Calculated properties

PBE predicts that hexagonal Rh-Cu compound RhCu (P6_3/mmc, no. 194) has a unit cell volume (4 atoms) of 53.11 Å³.

PBE gives orthorhombic terbium cobalt phosphide (Tb2Co3P5) (Ibam, no. 72) a unit cell volume (40 atoms) of 578.0 Å³.

r2SCAN gives hexagonal Y-Mn-Sn compound YMn6Sn6 (P6/mmm, no. 191) a volume of the unit cell (Z = 1) of 255.6 Å³ and a volume per atom of 19.66 Å³.

PBEsol gives orthorhombic cadmium mercury selenide (Cd3Hg2Se5) (Imm2, no. 44) a unit cell volume of 571.0 Å³, a number of formula units Z of 2 and a volume per atom of 28.55 Å³.

PBEsol gives Ca2Sn4BiSb3 (Pm) a unit-cell volume of 273.1 Å³ and a number of formula units Z of 1.

SOGGA predicts that NiAs-type PtSn (P63/mmc) has a unit cell volume (4 atoms) of 79.19 Å³.

r2SCAN gives tetragonal calcium platinum aluminum silicide (CaPtAlSi2) (I4mm, no. 107) a volume of the conventional unit cell of 184.3 Å³ and a number of formula units Z of 2.

r2SCAN predicts that EuSiF6 (P-31c) has a cell volume (Z = 2) of 232.5 Å³.

r²SCAN+U gives hexagonal Ce3AcTe2F8 (P-6m2, no. 187) a unit cell volume of 255.8 Å³ and a number of formula units Z of 1.

PBE+U gives Ba3Fe2TiO8 (Ama2) a cell volume (Z = 4) of 824.9 Å³ and a volume per atom of 14.73 Å³.

MACE-MPA-0 (machine-learned potential) predicts that monoclinic TiNbCN (C2/m, no. 12) has a volume of the unit cell (Z = 8) of 336.1 Å³.

r2SCAN predicts that CaIn2TiO6 (P42/mnm) has a volume of the conventional unit cell of 257.4 Å³, a number of atoms in the cell of 20 and a volume per atom of 12.87 Å³.

r2SCAN gives tetragonal titanium nickel arsenide (TiNiAs) (P4/nmm, no. 129) a unit cell volume (Z = 2) of 82.62 Å³.

r2SCAN gives trigonal Ba6As4BiSb (P31m, no. 157) a unit cell volume (12 atoms) of 470.8 Å³ and a volume per atom of 39.23 Å³.

PET-MAD-S 1.6 (machine-learned potential) gives monoclinic Sn3Si2CGe4 (C2, no. 5) a cell volume (Z = 2) of 446.1 Å³.

r2SCAN gives rhombohedral zirconium niobium tungsten carbide (ZrNb2WC4) (R3m, no. 160) a volume of the unit cell (hexagonal axes) of 273.3 Å³ and a number of atoms in the cell of 24.

r2SCAN predicts that orthorhombic thallium fluoride (TlF3) (Pnma, no. 62) has a unit cell volume of 200.0 Å³ and a number of formula units Z of 4.

vdW-DF-cx predicts that rhombohedral MgZn4S3Se2 (R3m, no. 160) has a unit cell volume (hexagonal axes, 30 atoms) of 658.7 Å³.

PBEsol predicts that tetragonal KRbH2I4 (I422, no. 97) has a unit cell volume of 563.0 Å³ and a number of formula units Z of 2.

MACE-MPA-0 (machine-learned potential) gives MgRh2B2 (I4/mmm) a unit-cell volume of 117.6 Å³ and a number of atoms in the cell of 10.

r2SCAN gives tetragonal potassium lithium manganese phosphide (KLiMn2P2) (P4/nmm, no. 129) a cell volume of 234.5 Å³ and a number of formula units Z of 2.

r2SCAN predicts that rhombohedral barium thulium lutetium oxide (Ba3Tm2Lu2O9) (R3, no. 146) has a unit-cell volume (hexagonal axes) of 778.1 Å³ and a number of atoms in the cell of 48.

TM gives trigonal WMoSi4C6 (P3m1, no. 156) a volume of the unit cell of 132.8 Å³ and a number of formula units Z of 1.

PBEsol predicts that rhombohedral KBe2BO3F2 (R32, no. 155) has a cell volume V (hexagonal axes, Z = 3) of 319.9 Å³.